Simulation summary

When BiCoS [P213] is calculated with r²SCAN, the computed least direct gap with spin-orbit coupling is 0.52 eV.
We ran r²SCAN on BiAgLa2S5 [Pnma, No. 62] and found that its computed least direct gap with spin-orbit coupling is 1.42 eV.
When Bi2PdO4 [P4/ncc] is calculated with r²SCAN, the computed least direct gap with spin-orbit coupling is 0.78 eV.
We ran r²SCAN on ZnCdHgF6 [P-31c, No. 163] and found that its computed least direct gap with spin-orbit coupling is 2.49 eV.